Computed values

HfTiV<sub>2</sub>O<sub>8</sub> in Imm2, #44 | LDA | unit cell volume 246.0 Å³ | number of formula units Z 2
NiCu<sub>3</sub> in Pmmm, #47 | EAM (force field) | unit cell volume 46.88 Å³ | number of atoms in the cell 4
LuY<sub>2</sub>Pt in Pnma, #62 | r²SCAN | unit cell volume (16 atoms) 434.6 Å³ | volume per atom 27.16 Å³
YOs in Pm-3m, #221 | r²SCAN | unit cell volume 39.36 Å³ | number of atoms in the cell 2
RbSbF<sub>6</sub> in Fm-3m, #225 | PBE | unit cell volume (Z = 4) 865.3 Å³
NbCoGa in P-62m, #189 | SevenNet-0 (machine-learned potential) (remark: doubtful: it relaxed to a cell whose proportions differ from the given one's by over 8%) | unit cell volume (9 atoms) 127.8 Å³
In<sub>3</sub>GaSe<sub>4</sub> in P3m1, #156 | PBEsol+D3 | unit cell volume 218.3 Å³ | number of formula units Z 1
Ge3Bi6SbAs2 in C2/m | vdW-DF2 | unit cell volume 766.0 Å³ | number of formula units Z 2 | volume per atom 31.92 Å³
Mg<sub>4</sub>AgCu in I422, #97 | BLYP | unit cell volume (12 atoms) 243.2 Å³
Na<sub>4</sub>Mg<sub>2</sub>SeS<sub>3</sub> in Fmm2, #42 | PBEsol | unit cell volume 1012 Å³ | number of formula units Z 4 | volume per atom 25.30 Å³
Ba<sub>2</sub>ZnSb<sub>2</sub> in Ibam, #72 | PBE | unit cell volume 735.5 Å³ | number of formula units Z 4
Ac<sub>2</sub>ZrO<sub>4</sub>I<sub>2</sub> in I4/mmm, #139 | r²SCAN+rVV10 | unit cell volume 391.9 Å³ | number of formula units Z 2 | volume per atom 21.77 Å³